Computed values

## Ta-Ir compound TaIr in Cmmm
HSE12s results
unit cell volume (Z = 4): 126.4 Å³
volume per atom: 15.80 Å³

## La8P3Te4S in R-3m
r2SCAN+rVV10 results
unit cell volume (hexagonal axes, Z = 3): 1450 Å³

## SrCoSc2S6 in Cm
DFT-r2SCAN results
unit-cell volume (160 atoms): 3170 Å³

## USb2O6 in C2/m
rVV10 results
conventional cell volume (18 atoms): 275.1 Å³

## KNiBr3 in Pnma
r2SCAN+U+rVV10 results
conventional cell volume: 519.2 Å³
number of formula units Z: 4
volume per atom: 25.96 Å³

## calcium indium tin oxide (CaIn2SnO6) in R3
MACE-MPA-0 (machine-learned potential) results
unit-cell volume (hexagonal axes, Z = 3): 405.0 Å³
volume per atom: 13.50 Å³

## TiSeTe in P63mc
r2SCAN+D3(BJ) results
conventional cell volume (Z = 2): 150.8 Å³

## Y7Cu16Sc8AlTe32 in C2/m
HSEsol results
cell volume V (Z = 2): 3377 Å³

## MoB in I41/amd
DFT-PBEsol results
unit cell volume (Z = 8): 162.5 Å³

## vanadium gallium boride (V3GaB8) in P6/mmm
DFT-r2SCAN results
unit cell volume: 100.9 Å³
number of formula units Z: 1

## Pd-Au-Sn compound Pd3Au2Sn in P2/m
DFT-HSE06 results
unit cell volume: 99.68 Å³
number of atoms in the cell: 6
volume per atom: 16.61 Å³

## Zn6SeSTe4 in I222
PET-OMAD-S (machine-learned potential) results
cell volume (24 atoms): 551.0 Å³

## NaK2AsCl6 in Fm-3m
DFT-PBEsol results
unit cell volume (Z = 4): 1076 Å³
volume per atom: 26.91 Å³

## CuAu I
MS2 results
conventional cell volume: 28.55 Å³
number of formula units Z: 1

## B4O3N2 in Imm2
DFT-r2SCAN results
volume of the unit cell: 117.0 Å³
number of formula units Z: 2

## NaLiTiF6 in P312
DFT-HSE06 results
unit cell volume: 104.6 Å³
number of formula units Z: 1

## Mn-Co compound MnCo in Pm-3m
MEAM (force field) results
conventional cell volume: 22.77 Å³
number of atoms in the cell: 2
volume per atom: 11.38 Å³

## Cr4Gd4SiO20 in I41/amd
DFT-r2SCAN results
unit cell volume: 1598 Å³
number of atoms in the cell: 116

## ReTaS2Se2 in P-6m2
PBE+D3(BJ) results
cell volume: 115.5 Å³
number of atoms in the cell: 6

## Hf7Ge3O20 in I41/a
DFT-HSE06 results
conventional cell volume: 1292 Å³
number of atoms in the cell: 120
volume per atom: 10.77 Å³

## Fe-Ni-Pt compound FeNi2Pt in Pmmm
r2SCAN+rVV10 results
unit cell volume (Z = 1): 48.62 Å³

## CsRbAuCl in R3m
DFT-PBEsol results
conventional cell volume (hexagonal axes, Z = 3): 483.3 Å³
volume per atom: 40.28 Å³

## vanadium tungsten niobium silicide (VW2NbSi8) in P4/mmm
vdW-DF results
cell volume: 171.7 Å³
number of atoms in the cell: 12

## CrHfNSe2 in P3
r2SCAN+rVV10 results
cell volume V (60 atoms): 1047 Å³

## indium aluminum gallium sulfide (InAl2GaS6) in Cm
DFT-PBE results
unit cell volume: 450.1 Å³
number of formula units Z: 2

## Ho-Pt compound Ho3Pt4 in R-3
DFT-r2SCAN results
cell volume (hexagonal axes, Z = 6): 840.0 Å³

## YTaN2 in P63/mmc
DFT-PBEsol results
volume of the unit cell (Z = 2): 94.64 Å³

## potassium sodium gold hydride (KNaAu2H6) in P4/m
DFT-r2SCAN results
unit cell volume: 286.0 Å³
number of atoms in the cell: 20
volume per atom: 14.30 Å³

## InSb-IV in Cmcm
DFT-HSE06 results
unit-cell volume (Z = 12): 673.1 Å³

## Zn8S7Se in Pm
DFT-PBE results
unit cell volume: 329.7 Å³
number of atoms in the cell: 16

## copper tin oxide (CuSnO2) in P4mm
vdW-DF2 results
conventional cell volume: 70.45 Å³
number of formula units Z: 1

## calcium magnesium oxide (CaMg3O4) in Cmmm
DFT-r2SCAN results
cell volume V (16 atoms): 167.4 Å³